First-principles data

[r2SCAN] Hf3Mn3Ge2Si (P-62m): volume-normalized absorption cross section of a small nanosphere in water (400–700 nm) = 14 μm²/μm³, volume-normalized absorption cross section of a small nanosphere in water (700–1350 nm) = 4.6 μm²/μm³